Task: estimate the r²SCAN result for RhPt2CuO6 (space group Cmmm, No. 65).
Answer: S_vib(50 K) 12 J/(mol K), S_vib(100 K) 46 J/(mol K), S_vib(200 K) 122 J/(mol K), S_vib(298 K) 188 J/(mol K), S_vib(600 K) 335 J/(mol K) and S_vib(1000 K) 456 J/(mol K)

Task: estimate the r²SCAN result for Ga2Au3Mg2 (space group C2/m, No. 12).
Answer: energy above the convex hull 90 meV per atom, cohesive energy per atom 3.12 eV atom⁻¹, electronic density of states at the Fermi level N(EF) 0.24 per eV per atom, band-structure Sommerfeld coefficient γ_band 3.99 mJ/(mol K²), crystallographic density Dx 9.90 g/cm^3 and formation energy with SOC -0.368 eV atom⁻¹

Q: What does r2SCAN+rVV10 give for NbSe2S (space group P2_1/m, No. 11)?
A: The energy above the convex hull is 21 meV per atom, the cohesive energy per atom is 4.65 eV atom⁻¹, the electronic density of states at the Fermi level N(EF) is 0.29 per eV per atom, the band-structure Sommerfeld coefficient γ_band is 2.76 mJ/(mol K²) and the crystallographic density Dx is 5.77 g/cm^3.

Task: estimate the r²SCAN result for NiCo3Sc2 (space group P6_3/mmc, No. 194).
Answer: energy above the convex hull 6 meV per atom, cohesive energy per atom 4.82 eV atom⁻¹, electronic density of states at the Fermi level N(EF) 0.54 per eV per atom, band-structure Sommerfeld coefficient γ_band 7.68 mJ/(mol K²) and crystallographic density Dx 6.58 g/cm^3

Task: estimate the r2SCAN, harmonic, at constant volume result for Zr6C5 (space group C2/m, No. 12) (element: C).
Answer: harmonic heat capacity CV at 298 K (r2SCAN) 212 J/(mol K)

Q: What does PBEsol+DMFT give for CuNiIr (space group I4mm, No. 107)?
A: The electronic specific heat coefficient is 11.622 mJ/(mol K²).

Q: What does r²SCAN give for ZrBiGe2O8 (space group I-4m2, No. 119)?
A: The energy above the convex hull is 93 meV per atom, the cohesive energy per atom is 5.26 eV atom⁻¹, the electronic density of states at the Fermi level N(EF) is 0.19 per eV per atom, the band-structure Sommerfeld coefficient γ_band is 5.5 mJ/(mol K²), the crystallographic density Dx is 6.36 g/cm^3 and the formation energy with SOC is -2.010 eV atom⁻¹.

Task: estimate the r²SCAN result for Sc2RuZn3 (space group R-3m).
Answer: energy above the convex hull 6 meV per atom, cohesive energy per atom 3.59 eV atom⁻¹, electronic density of states at the Fermi level N(EF) 0.56 per eV per atom, band-structure Sommerfeld coefficient γ_band 7.98 mJ/(mol K²) and crystallographic density Dx 6.63 g/cm^3